Calculated properties

| Compound | Symmetry | System | Functional | Remark | Result | experiment |
|---|---|---|---|---|---|---|
| hexagonal Ca2 O4 Sn1 | P-62m, no. 189 | (10-10)-oriented surface | r²SCAN | - | surface energy 1.01 J/m² | - |
| rhombohedral K1 S1 Se1 Sm1 | R3m, no. 160 | - | r²SCAN+rVV10 shifted to the HSE06 gap | - | refractive index at long wavelengths 2.23; electronic permittivity 4.99; refractive index at 589 nm 2.37; birefringence at long wavelengths 0.125; birefringence at 589 nm 0.169; Abbe number 12 | - |
| hexagonal Bi2 Ru1 Sn6 | P-62m, no. 189 | - | r²SCAN+rVV10 | - | computed band gap 0.00 eV | - |
| tetragonal Ba1 Cu1 F1 Se1 | P4/nmm, no. 129 | - | optB86b-vdW | - | formation energy -2.13 eV per atom | - |
| rhombohedral Cl6 Li2 Re1 | R-3, no. 148 | - | r²SCAN+rVV10 | - | net magnetic moment 0.00 μB per atom | - |
| PrRh3B2 | P6/mmm | - | r²SCAN | - | nearest neighbours (Rh–B) 2.22 Å; nearest neighbours (Pr–Pr) 3.12 Å | - |
| triclinic NaBaP₃O₉·3H₂O | P-1, no. 2 | - | r²SCAN | - | electrons per atom (filled shells, Ba 5p) 6.0; band centre from the valence band top (filled shells, Ba 5p) -9.20 eV; electrons per atom (filled shells, H 1s) 0.4; band centre from the valence band top (filled shells, H 1s) -6.10 eV; electrons per atom (filled shells, P 3p) 1.2; band centre from the valence band top (filled shells, P 3p) -5.09 eV | - |
| cubic Cl3 Cs1 Yb1 | Pm-3m, no. 221 | - | r²SCAN+SOC | - | r2SCAN gap with the coupling 0.58 eV | - |
| Ga4PSb3 | P3m1 | on the lattice of In4PSb3 | LDA | - | computed band gap 0.00 eV | - |
| rhombohedral B1 Ga2 In1 P4 | R3m, no. 160 | (0001)-plane biaxial strain: +1% | HSE | - | computed smallest direct gap 0.820 eV; energy relative to the unstrained cell 2.226 meV/atom; mean in-plane stress, positive in tension 1.812 GPa | - |
| tetragonal Ag4 Br3 I1 | I-42m, no. 121 | - | r²SCAN+rVV10 shifted to the HSE06 gap | - | refractive index at 589 nm (across c) 2.14; refractive index at 589 nm (along c) 2.15 | - |
| cubic Ge2 In6 O9 Pt1 | Fm-3m, no. 225 | - | r²SCAN | - | strongest infrared line 369 cm-1; strongest infrared line's intensity 8418 km/mol; total infrared intensity 14548 km/mol; highest polar longitudinal frequency 758 cm-1 | - |
| monoclinic C₁₀H₂₄N₂O₂ | P2₁, no. 4 | - | r²SCAN+rVV10 | - | formation energy -0.26 eV per atom | - |
| monoclinic As1 H3 La2 | C2/m, no. 12 | - | r²SCAN | - | energy above hull 57 meV/atom; cohesive energy 3.99 eV/atom; density 5.72 g/cm³ | - |
| C16H18O6 | P-1 | - | r²SCAN+rVV10 | - | shear modulus 5.1 GPa; Young's modulus 13.7 GPa; Poisson ratio 0.33; density 1.48 g/cm³; hydrostatic bulk modulus 12.4 GPa; universal anisotropy index 9.0 | - |
| GaAlP2 | R-3m | +2% biaxial strain in the (0001) plane | GFN1-xTB (tight binding) | without LO-TO splitting | highest zone-center phonon frequency 390 cm⁻¹ | - |
| monoclinic Al1 Lu3 O9 Si1 Sr1 | P2₁/c, no. 14 | - | r²SCAN | - | bulk modulus 125 GPa | - |
| BaZnH2O2At2 | Cm | - | GGA-PBEsol | - | lowest optical phonon at the zone centre (negative if imaginary) -104.3 cm⁻¹; mean electronic relative permittivity 4.384; long-wavelength refractive index (mean over directions) 2.094 | - |
| CaLaGa3S7 | P21 | - | r²SCAN+SOC | - | valence spin splitting 0.00 meV; valence spin splitting coefficient α 0.08 eV Å; conduction spin splitting 0.00 meV | - |
| orthorhombic Cr1 Ru1 | Cmmm, no. 65 | - | r²SCAN | - | largest spin moment within a sphere 1.90 μB | - |
| orthorhombic CoP | - | - | r²SCANh | - | bulk modulus 208 GPa | - |
| chalcopyrite-type ZnGeP₂ | - | - | Boltzmann equation in r²SCAN+rVV10 | - | share of the lattice thermal conductivity that is tunnelling between modes at 300 K by the Boltzmann equation in r2SCAN 0.48 %; ratio of the best direction's lattice thermal conductivity to the worst's at 300 K by the Boltzmann equation in r2SCAN 1.04; lattice thermal conductivity in its worst direction at 300 K by the Boltzmann equation in r2SCAN 42.35 W/(m K); mean width of the phonons, as a share of their frequency, at 300 K by the Boltzmann equation in r2SCAN 0.66 %; mean lattice thermal conductivity at 300 K by the Boltzmann equation in r2SCAN 43.61 W/(m K) | thermal conductivity 0.35 W/(cm K) (chalcopyrite, single crystal) |
| cubic Au1 Ca4 | Pm-3m, no. 221 | - | MS2 | - | formation energy -0.26 eV per atom | - |
| hexagonal B1 Ge3 Nb5 | P6₃/mcm, no. 193 | - | r²SCAN | - | rms displacement along one axis at 298 K (Nb) 0.058 Å; rms displacement along one axis at 298 K (Ge) 0.063 Å; rms displacement along one axis at 298 K (B) 0.073 Å | - |